Calculated properties

Within PBEsol+DMFT, B11 TiAu (P4/nmm) is found to have an electronic specific heat coefficient of 2.924 mJ/(mol K²).
Zn3Ti2Zr (P4/mmm) was studied in PBEsol+DMFT, where its electronic specific heat coefficient equals 3.780 mJ/(mol K²).
Sc3RhGa2 (P4/mmm) was studied in PBEsol+DMFT, where its electronic specific heat coefficient equals 6.054 mJ/(mol K²).
GaFeCr2N (P4/mmm) was studied in PBEsol+DMFT, where its electronic specific heat coefficient equals 36.480 mJ/(mol K²).
Ag3Ru3W2 (Amm2) was studied in PBEsol+DMFT, where its electronic specific heat coefficient equals 10.896 mJ/(mol K²).
Within PBEsol+DMFT, Sn3NbSe7Te (P3m1) is found to have an electronic specific heat coefficient of 13.90 mJ/(mol K²).
Within PBEsol+DMFT, DyTi2InGa3 (Fmm2) is found to have an electronic specific heat coefficient of 14.518 mJ/(mol K²).
Within PBEsol+DMFT, a (110) slab of MoWTa4 (P4/mmm) (slab thickness = 4.5 Å) is found to have an electronic specific heat coefficient of 18.246 mJ/(mol K²).
Zn4Au3Rh2 (P-3m1) was studied in PBEsol+DMFT, where its electronic specific heat coefficient equals 5.832 mJ/(mol K²).
Within PBEsol+DMFT, OsNi6Cu (P4/mmm) is found to have an electronic specific heat coefficient of 26.368 mJ/(mol K²).
Within PBEsol+DMFT, Ni2PtRh (I-4m2) is found to have an electronic specific heat coefficient of 27.920 mJ/(mol K²).
Within PBEsol+DMFT, RuCoNi2 (Imm2) (-1.5% uniaxial strain along [001]) is found to have an electronic specific heat coefficient of 26.368 mJ/(mol K²).